Calculated properties

We ran r²SCAN on Ca₃CuGa₃Si₂ [P6̄2m] and found that its electrons per atom (filled shells, Si 3p) is 3.5 and its band centre from the Fermi level (filled shells, Si 3p) is -2.31 eV.
When V2FeNi5 [Cmmm] (on the lattice of V2FePt5) is calculated with PBEsol+DMFT, the largest lasting moment of a d shell in the paramagnet is 2.350 μB and the largest instantaneous moment of a d shell is 2.655 μB.
When Cu₃Te₂S [Cmcm] is calculated with r²SCAN, the electrons per atom (filled shells, Cu 3d) is 9.7, the band centre from the Fermi level (filled shells, Cu 3d) is -2.48 eV, the electrons per atom (filled shells, Te 5s) is 1.8, the band centre from the Fermi level (filled shells, Te 5s) is -11.75 eV, the electrons per atom (filled shells, Te 5p) is 4.4 and the band centre from the Fermi level (filled shells, Te 5p) is -3.38 eV.
We ran r²SCAN+rVV10 on BaZrSe₃ [C222₁] and found that its volume is 28.3 Å³/atom.
When Sc₃MgAu₄ [Im3̄m] is calculated with r²SCAN+rVV10, the density is 10.51 g/cm³, the energy above competing phases is 33 meV/atom, the cohesive energy is 4.46 eV/atom and the states at Fermi level is 0.58 per eV per atom.
We ran r²SCAN+rVV10 on the Fm3̄m CoSi₂ (111)/P4₂/mnm MoO₂ (100) interface, fit 3 and found that its work of separation is 1.58 J/m², its shortest distance across is 1.64 Å and its contact potential is -1.03 eV.
When I-4 ZnAl2Te4(100) on I4/mmm Ba2ZnN2(001) is calculated with r²SCAN+rVV10, the work of separation is 0.47 J/m², the shortest distance across is 3.16 Å and the interface dipole is 3.20 eV.
We ran r²SCAN+rVV10 on YSnVS₅ [P2₁/m] and found that its largest atomic moment is 1.75 μB, its magnetisation is 0.00 T, its size of the spin polarisation at Fermi level is 0.00 % and its lead of parallel spins over the best other order is -9 meV per magnetic atom.
When Ba₂InSn₂ [C2/m] is calculated with r²SCAN (remark: metallic, and in good metals electrons carry most of the heat), the bulk over shear modulus is 1.64, the longitudinal sound speed is 3.15 km/s, the transverse sound speed is 1.83 km/s, the mean sound speed is 2.03 km/s, the Debye temperature is 183 K and the minimum lattice thermal conductivity is 0.35 W/(m K).
When Ba3Ni on amorphous Al2O3 is calculated with r²SCAN with HSE06 band edges (remark: a learned potential made the glass; doubtful), the hole barrier is 5.10 eV.
When MgSnP₂O₇ [P1̄] is calculated with r²SCAN, the computed band gap is 3.82 eV.
When PrMgPt [P6̄2m] is calculated with r²SCAN, the reflectance (450 nm) is 47 %, the reflectance (550 nm) is 63 %, the reflectance (633 nm) is 59 % and the reflectance (650 nm) is 58 %.
When Nb₃CrC₃ [R3m] (+1.5% biaxial strain parallel to (0001), zero out-of-plane strain) is calculated with r²SCAN-L, the density of states within about 0.2 eV of the Fermi level is 0.349 states/eV per atom.
When K₂ZrI₄Cl₂ [C2/m] is calculated with r²SCAN+rVV10, the distance to the next valence band is 0.23 eV.
When SrLu2O4 [Fd-3m] is calculated with r²SCAN, the volume is 15.8 Å³/atom.
When S on O's site in Sr(NO3)2 [Pa-3] (in equilibrium with the phases into which the crystal would decompose) is calculated with r²SCAN with HSE06 band edges (remark: further charges may be stable), the formation energy with Fermi level in mid gap is 9.01 eV.
When Rh₂Pt₈Zn [C2/m] is calculated with r²SCAN, the magnetisation is 0.12 T and the spin polarisation at Fermi level is 10 %.
We ran r²SCAN with HSE06 band edges on Mn on In's site in In6MoO12 [R-3] (remark: further charges may be stable) and found that its unpaired electrons (charge +3) is 1, its unpaired electrons (charge +2) is 2, its unpaired electrons (charge +1) is 3 and its unpaired electrons (charge 0) is 4.
When the Pt (001)/LiTaO₃ (101̄0) interface is calculated with r²SCAN+rVV10 (remark: this method failed a lab check: a work of adhesion's change between two substrates), the work of separation is 1.24 J/m², the work of adhesion (at most twice the metal's surface energy) is 1.24 J/m² and the contact angle is 120 degrees.
When KCaCoH₆ [F4̄3m] is calculated with r²SCAN, the energy above hull is 0.0 meV/atom, the cohesive energy is 2.84 eV/atom and the density is 2.45 g/cm³.
When ScHfZr₄Ge₄ [P4/m] is calculated with r²SCAN, the net magnetic moment is 0.09 μB/atom.
When Zr₇Al₄C₁₀ [P3̄m1] is calculated with r²SCAN, the volume is 12.5 Å³/atom.
We ran r²SCAN on the (1 1 1) face of C15 LaPt₂ (terminated by half a plane of La over 3 Pt) and found that its work function is 2.49 eV.
We ran r²SCAN + spin-orbit coupling on n-type carriers in Sc(NH₃)Br₃ [P1̄] (remark: The electrons are so heavy that they may hop rather than move in bands, which the calculation assumes) and found that its Seebeck coefficient at 900 K (doping 1e+18 per cm³) is -798 μV/K, its Seebeck coefficient at 900 K (doping 1e+19 per cm³) is -599 μV/K, its Seebeck coefficient at 900 K (doping 1e+20 per cm³) is -401 μV/K and its Seebeck coefficient at 900 K (doping 1e+21 per cm³) is -203 μV/K.
We ran r²SCAN on BaTe₂O₆ [Cmcm] (T/K = 300) and found that its median free path (heat carriers) is 2.7 nm, its median speed (heat carriers) is 2.2 km/s and its median lifetime (heat carriers) is 1.5 ps.
When SrAl₄S₇ [C2/c] (uniaxial strain ∥ [010]: -1%) is calculated with GGA-PBEsol, the lowest optical phonon at the zone centre (negative if imaginary) is 29.44 cm⁻¹, the mean electronic relative permittivity is 4.665 and the long-wavelength refractive index (mean over directions) is 2.160.
When Ca₂NiGe₂ [C2/m] is calculated with r²SCAN, the shear modulus is 39 GPa and the Young's modulus is 96 GPa.
We ran r²SCAN with HSE06 band edges on Se-site N in ordered Ba₀.₅Sr₀.₅ZnOSe [P3m1] (growth environment in which the defect forms most readily, lattice site 1b (1/3, 2/3, 0.21)) and found that its formation energy with Fermi level in mid gap is 2.38 eV.
We ran r²SCAN on Fe2RuPt8 [C2/m] and found that its states at the Fermi level per eV per atom of its element (Fe 3d) is 0.69, its states at the Fermi level per eV per atom of its element (Ru 4d) is 1.17 and its states at the Fermi level per eV per atom of its element (Pt 5d) is 0.67.
When LaPd₄GaAl₂ [R3̄m] is calculated with r²SCAN, the states at the Fermi level per eV per atom of its element (La 5d) is 0.79, the states at the Fermi level per eV per atom of its element (La 4f) is 0.076, the states at the Fermi level per eV per atom of its element (Pd 4d) is 0.20, the states at the Fermi level per eV per atom of its element (Ga 4s) is 0.069, the states at the Fermi level per eV per atom of its element (Ga 4p) is 0.33 and the states at the Fermi level per eV per atom of its element (Al 3p) is 0.43.
We ran GGA-PBEsol on La₂CuAu₃Sb₄ [P4̄m2] and found that its volume is 24.0 Å³/atom.
When V₂MoSe₆ [C2/m] is calculated with r²SCAN+rVV10, the states at the Fermi level per eV per atom of its element (V 3d) is 0.36, the states at the Fermi level per eV per atom of its element (Mo 4d) is 0.25 and the states at the Fermi level per eV per atom of its element (Se 4p) is 0.10.